crystal & symmetry & case & theory & remark & result \\
\hline
YScInN$_3$(11-20) surface & P3m1 & 8.4 Å thin film & HSE06 & - & surface electron affinity 2.40 eV \\
antifluorite Mg$_2$Ge & - & under 1.5 GPa pressure & PBE & without LO-TO splitting & top zone-centre optical mode 259 1/cm \\
Li$_5$Ni$_2$Fe$_2$O$_{10}$ & C2 & - & r2SCAN+U & - & heat of formation -1.59 eV atom⁻¹ \\
LiHgCd2 & Cmcm & - & r2SCAN & - & volumetric mass density 9.14 g/cm^3; formation energy ΔE$_{cp}$ relative to the most competing phases -10 meV per atom; cohesion energy 1.26 eV atom⁻¹; total density of states (TDOS) at E$_F$ 0.26 per eV per atom \\